Within GGA-PBEsol, AlCu11 [C2/m] is found to have a unit cell volume of 276.8 Å³ and a number of atoms in the cell of 24.

Within r2SCAN+rVV10, V5Te4 [C2/m, no. 12] is found to have a unit cell volume of 394.2 Å³ and a number of atoms in the cell of 18.